According to DFT (r2SCAN), the (001) surface plane of alpha-YDS [P-1, triclinic] (outermost layer O, subsurface O, O and Si) has an outward shift δz of outer O atoms with respect to mid-slab of -0.38 Å.

At the r²SCAN+rVV10 level, rhombohedral ordered Mg0.5Zn0.5Te [R3m, rhombohedral] (at 300 K) shows a phonon frequency below which 50% of the heat is carried for a grain size of 100 nm of 50 cm-1 and a phonon frequency below which 90% of the heat is carried for a grain size of 100 nm of 86 cm-1.

According to DFT (r2SCAN), the (10-1) surface plane of monoclinic Mg5CdS6 [C2/m, monoclinic] (outermost layer Mg5CdS6, subsurface Mg5CdS6) has a surface energy σ of 0.47 J/m2.

According to DFT (PBEsol), rhombohedral Ra2LaSbO6 [R-3, rhombohedral] has a stiffness matrix element C33 of 179.9 GPa, a stiffness matrix element C44 of 51.01 GPa, a Poisson's ratio (Voigt–Reuss–Hill average) of 0.418, a longitudinal acoustic velocity (polycrystalline average) of 4.348 km/s, a transverse wave speed cT in a polycrystalline solid of 1.629 km/s and an elastic-constant Debye temperature TD of 216.6 K.

According to DFT (r2SCAN), LaYAg [Cmcm] has an energy width ΔE of the hyperbolic window of 0.00 eV and a mean ε2 over 800–2500 nm (interband only, no Drude term) of 36.

At the r²SCANh level, Magnéli phase Ti5O9 shows a largest atomic magnetic moment of 0.57 μB, a spontaneous magnetization of 0.00 T and an energy change from FM to the most stable non-FM ordering of -5 meV per magnetic atom.

At the DFT (r2SCAN) level, rhombohedral YPdAl4Ge2 [R-3m, rhombohedral] shows a phonon energy at 50% accumulation of the 77 K electrical resistivity of 17 meV.

At the DFT (r2SCAN) level, the (100) surface of L12 Mg3In [Pm-3m] shows a surface energy σ of 0.80 J/m2.